{"compound": "monoclinic C10H8Br4CdN2", "space_group": "P21/c", "method": "r²SCAN+rVV10", "cell volume per atom [Å^3/atom]": 13.6}